DFT results

TcNiO₃ [R3̄] (transition: Néel) was studied in r²SCAN+U fit to orders, Monte Carlo, where its Néel temperature TN from a fit to the energies of magnetic orderings equals 552 K.